Computed values

With PBEsol, we obtain for TiTa2C3 (#164) (using the ZrTa2C3 cell parameters) a density of states within about 0.2 eV of the Fermi energy of 0.330 states/eV per atom, a free-carrier plasma energy averaged over all directions of 6.273 eV, a basal-plane Drude plasma energy ħω_p of 6.237 eV, a ħω_p,c of 6.346 eV, an orientation-averaged ρλ product of 9.277 10⁻¹⁶ Ω m² and a (ρλ)_ab of 9.341 10⁻¹⁶ Ω m².
With r²SCAN, we obtain for bcc Ta a density of states within about 0.2 eV of the Fermi energy of 1.264 states/eV per atom and a ⟨v_F⟩ of 6.124 10⁵ m/s.
Calculations on AgIn (#187) with PBE+D3(BJ) yield a density of states within about 0.2 eV of the Fermi energy of 0.271 states/eV per atom, a ⟨v_F⟩ of 11.72 10⁵ m/s, a free-carrier plasma energy averaged over all directions of 7.513 eV, a basal-plane Drude plasma energy ħω_p of 7.574 eV, a ħω_p,c of 7.391 eV and an orientation-averaged ρλ product of 11.27 10⁻¹⁶ Ω m².
Calculations on PtRu3 (#47) with r²SCAN yield a density of states within about 0.2 eV of the Fermi energy of 1.010 states/eV per atom, a ⟨v_F⟩ of 4.867 10⁵ m/s, a free-carrier plasma energy averaged over all directions of 8.112 eV and an orientation-averaged ρλ product of 4.563 10⁻¹⁶ Ω m².
Calculations on TaTiC (P3m1) with AM05+SOC yield a density of states within about 0.2 eV of the Fermi energy of 0.955 states/eV per atom and a ⟨v_F⟩ of 2.685 10⁵ m/s.
Calculations on Zr4Al2CN (P-3m1) with PBEsol yield a density of states within about 0.2 eV of the Fermi energy of 0.390 states/eV per atom, a polycrystalline shear modulus in the Voigt-Reuss-Hill approximation of 95.79 GPa, a modulus of elasticity (Hill average) of 233.8 GPa, an elastic stiffness coefficient c11 of 263.3 GPa, an elastic stiffness coefficient c12 of 64.91 GPa and an elastic stiffness coefficient c13 of 90.74 GPa.
Calculations on Os (#194) with r²SCAN yield a density of states within about 0.2 eV of the Fermi energy of 0.553 states/eV per atom and a ⟨v_F⟩ of 8.214 10⁵ m/s.
Calculations on CdCo2Ge (Fm-3m) with SCAN yield a density of states within about 0.2 eV of the Fermi energy of 0.646 states/eV per atom, a ⟨v_F⟩ of 4.783 10⁵ m/s, a spin polarization ratio near the Fermi energy of -35.89 % and a largest single-site spin moment (m_max) of 1.060 Bohr magnetons.
Calculations on TaVW2 (P4/mmm) (on the lattice of TaNbW2) with PBEsol yield a density of states within about 0.2 eV of the Fermi energy of 0.850 states/eV per atom, a ⟨v_F⟩ of 5.350 10⁵ m/s, a free-carrier plasma energy averaged over all directions of 7.295 eV, a basal-plane Drude plasma energy ħω_p of 7.276 eV, a ħω_p,c of 7.331 eV and an orientation-averaged ρλ product of 6.164 10⁻¹⁶ Ω m².
Calculations on SrPd2Si2 (#139) with LDA yield a density of states within about 0.2 eV of the Fermi energy of 0.557 states/eV per atom.
Calculations on AlB2-type ZrB2 (biaxially strained by -0.5% in the (10-10) plane) with PBEsol yield a density of states within about 0.2 eV of the Fermi energy of 0.102 states/eV per atom, a free-carrier plasma energy averaged over all directions of 4.470 eV, an orientation-averaged ρλ product of 22.70 10⁻¹⁶ Ω m², an energy relative to the unstrained structure of 0.974 meV/atom and an average in-plane stress (σ_xx + σ_yy)/2 (tensile > 0) of -3.144 GPa.
With PW91, we obtain for CoPt (#221) a density of states within about 0.2 eV of the Fermi energy of 1.774 states/eV per atom, a ⟨v_F⟩ of 2.254 10⁵ m/s, a spin polarization ratio near the Fermi energy of -85.01 % and a largest single-site spin moment (m_max) of 1.920 Bohr magnetons. Experimentally, CoPt (CuAuI type, P4/mmm) has an ordered moment of 1.6 μB (for Co, atomically ordered).